crystal	space group	lab value	method	remark	formation energy from the elements [eV atom⁻¹]
intermetallic CoGa4Al	#140	-	r²SCAN	-	-0.14
LaNi9Si4 (lanthanum nickel silicide)	#140	-	r²SCAN	-	-0.58
Ca4YbO(BO3)3	#8	-	r²SCAN	-	-3.17
intermetallic BaCu2Al3	#191	-	r²SCAN	-	-0.24
rock-salt NbC	Fm-3m	formation enthalpy -138.2 kJ/mol (NaCl type)	r²SCAN	-	-0.64
KAl3(SO4)2(OH)6	#166	formation enthalpy -5169.7 kJ/mol (298.15 K)	BEEF-vdW	-	-1.80
Pr(SH)2Br	#11	-	r²SCAN	-	-1.27
Mo3CP2	R32	-	HSE	doubtful: it includes the strain energy of another functional's geometry	-0.35
intermetallic WRu2Co	#123	-	r²SCAN	-	0.05
ordered Sn1.5Si1.5P4	#6	-	LAK	doubtful: it includes the strain energy of another functional's geometry	0.13
intermetallic TiRuRhAl	#99	-	r²SCAN	-	-1.00
Ag3Sb (silver antimonide)	#221	Ag3Sb (phase not stated): formation enthalpy -23 kJ/mol (298 K)	r2SCAN+rVV10	-	0.04
intermetallic HfTa3Ti6Ir2	#160	-	r²SCAN	-	-0.42
Mg2VO4 (magnesium vanadium oxide)	#139	-	r2SCAN+U	-	-2.46
intermetallic BaAuIn2	#63	-	r²SCAN	-	-0.63
NiIrF6 (nickel iridium fluoride)	#163	-	r²SCAN	-	-1.89